| crystal | symmetry | functional | result |
|---|---|---|---|
| Ag₃F₃O₃W | R3, No. 146 | HSE06 | calculated band gap 3.20 eV |
| Ga₂Mg₃Y | Immm, No. 71 | r2SCAN | net moment 0.00 μB per atom |
| B₁₅CFe₈ | P1, No. 1 | r2SCAN | largest atomic moment 0.67 μB; magnetisation 0.00 T; size of the spin polarisation at Fermi level 0.00 %; lead of parallel spins over the best other order -6 meV per magnetic atom |
| Au₅Sb₃ | P4/mmm, No. 123 | r2SCAN | mean interband ε2 from 800 to 2500 nm 74 |